r2SCAN+rVV10 with HSE06 band edges gives a ZnGa2Se4 (100) [I-4]/BaO (100) [Fm-3m] heterostructure a valence offset (film less substrate) of -1.71 eV and a conduction offset (film less substrate) of -2.51 eV.
r2SCAN+rVV10 with HSE06 band edges predicts that a CaS (100) [Fm-3m]/SiSe2 (110) [Ibam] heterostructure has a valence offset (film less substrate) of 0.744 eV and a conduction offset (film less substrate) of 1.48 eV.